DFT results

At the r²SCAN level, RuAs4 (P21/c) shows a volume of the unit cell (Z = 2) of 188.8 Å³ and a volume per atom of 18.88 Å³.